Simulation summary

PET-OMat-S+D3(BJ) (machine-learned potential) predicts that an arsenic-on-tellurium substitution (AsTe) (next to 2 Sb and 1 Sc) in triclinic ScSbSe$_2$Te (P1) (substituted fraction x = 1/6) has a substitution energy of 0.77 eV.
r2SCAN meta-GGA predicts that a tellurium-on-sulfur substitution (TeS) (site 1 of 3) in orthorhombic ordered ZnS$_{0.5}$Se$_{0.5}$ (Pmm2) (substituted fraction x = 1/6) has a substitution energy of 1.08 eV.
PET-MAD-S 1.6 (machine-learned potential) predicts that a fluorine-on-nitrogen substitution (FN) (site 2 of 2) in hexagonal Hf$_4$ZnN$_3$ (P6$_3$/mmc) (substituted fraction x = 1/18) has a substitution energy of 1.23 eV.
BEEF-vdW gives a tantalum-on-hafnium substitution (TaHf) in rhombohedral HfPd$_4$Al$_3$ (R$\bar{3}$m) (substituted fraction x = 1/4) a substitution energy of 1.42 eV.
DFT-LDA predicts that a gallium-on-aluminum substitution (GaAl) in cubic ordered Hf$_{0.5}$Ti$_{0.5}$Al$_2$ (F$\bar{4}$3m) (substituted fraction x = 1/32) (remark: doubtful: it includes the strain energy of another functional's geometry) has a substitution energy of -0.13 eV.
HSE06 hybrid DFT predicts that a sulfur-on-phosphorus substitution (SP) in tetragonal AcZnPO (P4/nmm) (substituted fraction x = 1/8) (remark: doubtful) has a substitution energy of -0.05 eV.
DFT (PBEsol) predicts that an aluminum-on-zinc substitution (AlZn) in monoclinic Cu$_2$ZnSiSSe$_3$ (Cm) (substituted fraction x = 1/4) (remark: doubtful) has a substitution energy of 0.66 eV.
SevenNet-0 (machine-learned potential) gives a cobalt-on-vanadium substitution (Co$_{V}$) in D022 vanadium trialuminide (substituted fraction x = 1/9) a substitution energy of -0.06 eV.
HSE06 hybrid DFT gives a zinc-on-silver substitution (ZnAg) in tetragonal AgCuCdGeSe$_4$ (I$\bar{4}$) (substituted fraction x = 1/4) (remark: doubtful: it includes the strain energy of another functional's geometry) a substitution energy of 0.01 eV.
r2SCAN meta-GGA gives Li substituting for Cu in TiCu3 (P63/mmc) (1 in 18) a substitution energy of 0.37 eV.
DFT (PBEsol) predicts that a gold-on-zinc substitution (AuZn) in zinc-blende ZnPo (substituted fraction x = 1/16) has a substitution energy of 0.92 eV.
MACE-MPA-0 (machine-learned potential) gives a titanium-on-scandium substitution (TiSc) (site 1 of 3) in rhombohedral scandium sesquisulfide (R$\bar{3}$) (substituted fraction x = 1/12) a substitution energy of 1.49 eV.
r2SCAN meta-GGA predicts that As substituting for Sn (site 3 of 8) in Sn8Ge7Si (P1) (1 in 16) has a substitution energy of 0.49 eV.
r2SCAN meta-GGA gives Zn substituting for Fe in Sr2FeNbO6 (Fm-3m) (1 in 4) (remark: not the ground state) a substitution energy of 1.39 eV.
r2SCAN meta-GGA gives Sn substituting for Bi in Sc2Zr2BiAs (I4mm) (1 in 5) a substitution energy of -0.13 eV.
r2SCAN meta-GGA gives a zinc-on-manganese substitution (ZnMn) in cubic manganese aluminum (Pm$\bar{3}$m) (substituted fraction x = 1/16) a substitution energy of 0.61 eV.
HSE06 hybrid DFT gives a magnesium-on-zinc substitution (MgZn) (site 1 of 2) in rhombohedral ordered Cd$_{0.4}$Zn$_{0.6}$O (R$\bar{3}$m) (substituted fraction x = 1/12) a substitution energy of -2.73 eV.
PET-OMAD-S (machine-learned potential) predicts that Si substituting for Sn (site 5 of 5) in Sn5Ge8C (Cm) (1 in 15) has a substitution energy of -0.20 eV.
r2SCAN+SOC gives W substituting for Hf in Hf4ZrN4 (I4/m) (1 in 16) (remark: doubtful: it includes the strain energy of another functional's geometry) a substitution energy of 3.21 eV.
DFT-LDA predicts that S substituting for O (site 3 of 4) in hexagonal YGaO3 (P63cm) (1 in 18) (remark: doubtful: it includes the strain energy of another functional's geometry) has a substitution energy of 4.08 eV.
PET-OMat-S (machine-learned potential) predicts that a nickel-on-palladium substitution (NiPd) (site 3 of 3) in tetragonal palladium(II) sulfide (substituted fraction x = 1/16) has a substitution energy of 0.30 eV.
r2SCAN+D3(BJ) predicts that a bismuth-on-titanium substitution (BiTi) in trigonal Ti$_2$SnS$_6$ (P$\bar{3}$1m) (substituted fraction x = 1/6) has a substitution energy of 4.34 eV.
MACE-MPA-0 (machine-learned potential) gives an arsenic-on-phosphorus substitution (AsP) in tetragonal LaPd$_5$P (P4/mmm) (substituted fraction x = 1/4) a substitution energy of 0.30 eV.
r2SCAN meta-GGA predicts that a cadmium-on-indium substitution (CdIn) in hexagonal Mg$_2$RuIn (P6$_3$/mmc) (substituted fraction x = 1/8) has a substitution energy of 0.67 eV.
DFT (PBEsol) gives a phosphorus-on-arsenic substitution (PAs) (site 2 of 2) in hexagonal Cs$_2$Mo$_3$As$_3$ (P$\bar{6}$m2) (substituted fraction x = 1/12) a substitution energy of -0.21 eV.
DFT (PBEsol) predicts that a sodium-on-titanium substitution (NaTi) in baddeleyite-type titania (substituted fraction x = 1/8) (remark: doubtful: the cell isn't fully relaxed) has a substitution energy of 10.20 eV.
SevenNet-0 (machine-learned potential) predicts that a chlorine-on-selenium substitution (ClSe) in rhombohedral CaYSe$_2$ (R$\bar{3}$m) (substituted fraction x = 1/14) has a substitution energy of 0.95 eV.
DFT (PBEsol) predicts that a zinc-on-copper substitution (ZnCu) in cubic Ti$_2$CoCu (Fm$\bar{3}$m) (substituted fraction x = 1/8) has a substitution energy of -0.05 eV.
r2SCAN meta-GGA gives a silicon-on-carbon substitution (SiC) in cubic Ti$_3$AuC (Pm$\bar{3}$m) (substituted fraction x = 1/8) a substitution energy of 4.82 eV.
DFT (PBEsol) predicts that a tantalum-on-titanium substitution (TaTi) in tetragonal TiCoPtAl (I$\bar{4}$m2) (substituted fraction x = 1/8) has a substitution energy of 1.10 eV.
DFT (PBEsol) predicts that Ag substituting for Au (site 4 of 4) in Ca3Au8Si3 (P-1) (1 in 16) has a substitution energy of 0.23 eV.
HSE06 hybrid DFT predicts that an antimony-on-selenium substitution (SbSe) (5-fold site) in monoclinic RbKFe$_2$Se$_4$ (C2) (substituted fraction x = 1/16) has a substitution energy of 2.36 eV.